Computed values

When NbPo2 (R3m) is calculated with r²SCAN+rVV10, the nearest neighbours (Nb–Po) is 2.90 Å.
When Sc2InSi (Amm2) is calculated with r²SCAN, the nearest neighbours (In–Si) is 2.67 Å and the nearest neighbours (Sc–Si) is 2.79 Å.